Computed values

According to r2SCAN+U, Mn3WO6 (R3, No. 146) (T/K = 300) has a cubic anharmonic force as a percentage of the harmonic force at classical thermal displacements of 17, a four-phonon percentage of the total scattering rate of heat-carrying phonons of 10 and a coherences' conductivity κC as a percentage of total lattice thermal conductivity of 12.
According to r²SCAN, Ca2MgWO6 (P21/c, No. 14) (T/K = 600) has a cubic anharmonic force as a percentage of the harmonic force at classical thermal displacements of 21, a four-phonon percentage of the total scattering rate of heat-carrying phonons of 12 and a coherences' conductivity κC as a percentage of total lattice thermal conductivity of 26.
According to r²SCAN, Ba2YAuO6 (Fm-3m) (at 600 K) has a cubic anharmonic force as a percentage of the harmonic force at classical thermal displacements of 20, a four-phonon percentage of the total scattering rate of heat-carrying phonons of 32 and a coherences' conductivity κC as a percentage of total lattice thermal conductivity of 16.
At the r2SCAN+U level, Cu2GaCrO4 (P-3m1, No. 164) (T/K = 300) shows a cubic anharmonic force as a percentage of the harmonic force at classical thermal displacements of 16, a four-phonon percentage of the total scattering rate of heat-carrying phonons of 11 and a coherences' conductivity κC as a percentage of total lattice thermal conductivity of 1.
At the r²SCAN level, SrCaIn4O8 (R3m, No. 160) (T/K = 300) shows a cubic anharmonic force as a percentage of the harmonic force at classical thermal displacements of 19, a four-phonon percentage of the total scattering rate of heat-carrying phonons of 5 and a coherences' conductivity κC as a percentage of total lattice thermal conductivity of 5.
According to r2SCAN+rVV10, CaSn2O3 (Pnma) (at 600 K) has a cubic anharmonic force as a percentage of the harmonic force at classical thermal displacements of 28, a four-phonon percentage of the total scattering rate of heat-carrying phonons of 14 and a coherences' conductivity κC as a percentage of total lattice thermal conductivity of 9.
At the r2SCAN+rVV10 level, ordered FeTe0.25Se0.75 (Amm2, No. 38) (T/K = 300) shows a cubic anharmonic force as a percentage of the harmonic force at classical thermal displacements of 22, a four-phonon percentage of the total scattering rate of heat-carrying phonons of 23 and a coherences' conductivity κC as a percentage of total lattice thermal conductivity of 2.
According to r²SCAN, K3Ho(PO4)2 (P21/m, No. 11) (T/K = 300) has a cubic anharmonic force as a percentage of the harmonic force at classical thermal displacements of 14 and a coherences' conductivity κC as a percentage of total lattice thermal conductivity of 22.
According to r²SCAN, Ba2LaRuO6 (C2/m, No. 12) (T/K = 300) has a cubic anharmonic force as a percentage of the harmonic force at classical thermal displacements of 15, a four-phonon percentage of the total scattering rate of heat-carrying phonons of 19 and a coherences' conductivity κC as a percentage of total lattice thermal conductivity of 21.
At the r²SCAN level, Mg3MoN3 (Cmcm, No. 63) (T/K = 300) shows a cubic anharmonic force as a percentage of the harmonic force at classical thermal displacements of 16, a four-phonon percentage of the total scattering rate of heat-carrying phonons of 5 and a coherences' conductivity κC as a percentage of total lattice thermal conductivity of 4.
According to r2SCAN+rVV10, Sc3SbTe3 (I4132, No. 214) (T/K = 300) has a cubic anharmonic force as a percentage of the harmonic force at classical thermal displacements of 20, a four-phonon percentage of the total scattering rate of heat-carrying phonons of 6 and a coherences' conductivity κC as a percentage of total lattice thermal conductivity of 10.
At the r2SCAN+U level, Cr2O3 (R-3c, No. 167) (T/K = 600) shows a cubic anharmonic force as a percentage of the harmonic force at classical thermal displacements of 19, a four-phonon percentage of the total scattering rate of heat-carrying phonons of 4 and a coherences' conductivity κC as a percentage of total lattice thermal conductivity of 2.
At the r²SCAN level, PdTiO4 (Cmmm, No. 65) (T/K = 300) shows a cubic anharmonic force as a percentage of the harmonic force at classical thermal displacements of 13, a four-phonon percentage of the total scattering rate of heat-carrying phonons of 10 and a coherences' conductivity κC as a percentage of total lattice thermal conductivity of 2.
At the r²SCAN level, La2Cu2O5 (P42/m, No. 84) (T/K = 600) shows a cubic anharmonic force as a percentage of the harmonic force at classical thermal displacements of 24, a four-phonon percentage of the total scattering rate of heat-carrying phonons of 7 and a coherences' conductivity κC as a percentage of total lattice thermal conductivity of 16.
According to r2SCAN+U, Mg2Co3O8 (P63mc) (at 300 K) has a cubic anharmonic force as a percentage of the harmonic force at classical thermal displacements of 13, a four-phonon percentage of the total scattering rate of heat-carrying phonons of 2 and a coherences' conductivity κC as a percentage of total lattice thermal conductivity of 2.
At the r2SCAN+rVV10 level, SrAt2 (P-3m1, No. 164) (T/K = 300) shows a cubic anharmonic force as a percentage of the harmonic force at classical thermal displacements of 27, a four-phonon percentage of the total scattering rate of heat-carrying phonons of 22 and a coherences' conductivity κC as a percentage of total lattice thermal conductivity of 3.
At the r2SCAN+U level, PdVF6 (P-1, No. 2) (T/K = 600) shows a cubic anharmonic force as a percentage of the harmonic force at classical thermal displacements of 30, a four-phonon percentage of the total scattering rate of heat-carrying phonons of 22 and a coherences' conductivity κC as a percentage of total lattice thermal conductivity of 18.
According to r²SCAN, ordered Ge0.5Si0.5O2 (I-4, No. 82) (T/K = 600) has a cubic anharmonic force as a percentage of the harmonic force at classical thermal displacements of 19, a four-phonon percentage of the total scattering rate of heat-carrying phonons of 51 and a coherences' conductivity κC as a percentage of total lattice thermal conductivity of 10.
At the r²SCAN level, Mg2AlCr3S8 (R-3m, No. 166) (T/K = 300) shows a cubic anharmonic force as a percentage of the harmonic force at classical thermal displacements of 16, a four-phonon percentage of the total scattering rate of heat-carrying phonons of 4 and a coherences' conductivity κC as a percentage of total lattice thermal conductivity of 2.
At the r²SCAN level, BaLaGa3O7 (Cmm2, No. 35) (T/K = 300) shows a cubic anharmonic force as a percentage of the harmonic force at classical thermal displacements of 17, a four-phonon percentage of the total scattering rate of heat-carrying phonons of 16 and a coherences' conductivity κC as a percentage of total lattice thermal conductivity of 28.
According to r²SCAN, sulvanite-type Cu3TaSe4 (T/K = 600) has a cubic anharmonic force as a percentage of the harmonic force at classical thermal displacements of 26, a four-phonon percentage of the total scattering rate of heat-carrying phonons of 17 and a coherences' conductivity κC as a percentage of total lattice thermal conductivity of 4.
According to r²SCAN, ordered ZnSe0.5S0.5 (P3m1, No. 156) (T/K = 600) has a cubic anharmonic force as a percentage of the harmonic force at classical thermal displacements of 30, a four-phonon percentage of the total scattering rate of heat-carrying phonons of 24 and a coherences' conductivity κC as a percentage of total lattice thermal conductivity of 1.
According to r²SCAN, LaAs2P (Pm, No. 6) (T/K = 300) has a cubic anharmonic force as a percentage of the harmonic force at classical thermal displacements of 18, a four-phonon percentage of the total scattering rate of heat-carrying phonons of 6 and a coherences' conductivity κC as a percentage of total lattice thermal conductivity of 1.
At the r²SCAN level, full-Heusler Fe2TaAl (Fm-3m) (at 300 K) shows a cubic anharmonic force as a percentage of the harmonic force at classical thermal displacements of 9, a four-phonon percentage of the total scattering rate of heat-carrying phonons of 1 and a coherences' conductivity κC as a percentage of total lattice thermal conductivity of 0.00.